Simulation summary

compound, space group, method, energy above the convex hull [meV atom⁻¹], cohesive energy Ec [eV per atom], N(EF) [per eV per atom], bare Sommerfeld coefficient [mJ/(mol K²)], density ρ [g/cm³], ΔHf (incl. SOC) [eV per atom]
TaNb2Ge, I-4, r2SCAN, 46, 6.52, 0.65, 6.12, 10.46, -0.344